DFT results

With PBEsol, we obtain for tetragonal BaHI (P4/nmm) (remark: without LO-TO splitting) a highest zone-center phonon of 800 cm⁻¹.
Calculations on triclinic Li8Sb2O8(O2) (P-1) with r²SCAN yield a calculated least direct gap of 3.80 eV.
With r²SCAN+rVV10, we obtain for RbB3O5 (P212121) a bulk modulus of 29 GPa.
Calculations on layered LiRhO2 ((0001) in-plane biaxial strain of -2%) with HSE06@PBE yield a calculated smallest direct gap of 3.333 eV.